{"formula": "MnSeO3", "sg": "Pnma", "xc": "r²SCAN+U", "mass density [g/cm3]": 4.87, "E_hull (compound itself excluded from the hull) [meV atom⁻¹]": 10}